First-principles data

Within r2SCAN+rVV10, GeH (P-3m1) is found to have a volume of the conventional unit cell of 67.93 Å³ and a number of atoms in the cell of 4. SnS2 (I-42d) was studied in PBE+D3(BJ), where its unit-cell volume equals 317.5 Å³ and its number of atoms in the cell equals 12.